Calculations on UO (Fm-3m) with rev-vdW-DF2 yield an E<sub>f</sub> of -2.40 eV/atom.
With r2SCAN meta-GGA, we obtain for Al<sub>2</sub>ZnCa<sub>3</sub>Si<sub>3</sub> (P-62m) an E<sub>f</sub> of -0.48 eV/atom.
Calculations on Zn<sub>2</sub>RuZr (P4/mmm) with PET-OMat-S (machine-learned potential) yield an E<sub>f</sub> of -0.25 eV/atom.
Calculations on CuRh<sub>2</sub>Y<sub>2</sub> (Immm) with HSE06 hybrid DFT yield an E<sub>f</sub> of -0.81 eV/atom.